DFT results

## Zr3ZnAl3 [C2/m]
r2SCAN results
elastic stiffness constant C11: 207 GPa
elastic stiffness constant C12: 81.5 GPa
elastic stiffness constant C13: 53.9 GPa
elastic stiffness constant C22: 130 GPa
elastic stiffness constant C23: 109 GPa
elastic stiffness constant C33: 194 GPa

## La2Ir4CuP3 [P-4m2]
r2SCAN results
elastic stiffness constant C11: 267 GPa
elastic stiffness constant C12: 145 GPa
elastic stiffness constant C13: 141 GPa
elastic stiffness constant C33: 299 GPa
elastic stiffness constant C44: 88.7 GPa
elastic stiffness constant C66: 83.3 GPa

## Ti12NiZn3 [P4/mmm]
r2SCAN results
elastic stiffness constant C11: 147 GPa
elastic stiffness constant C12: 82.2 GPa
elastic stiffness constant C13: 94.0 GPa
elastic stiffness constant C33: 162 GPa
elastic stiffness constant C44: 45.8 GPa
elastic stiffness constant C66: 55.6 GPa

## CuZnF5 [C2/c]
r2SCAN results
elastic stiffness constant C46: -6.5 GPa